Simulation summary

| Crystal | Space group | Functional | Unit cell volume (7 atoms) [Å³] |
|---|---|---|---|
| Zn6Sb | P4/mmm | r²SCAN | 121.4 |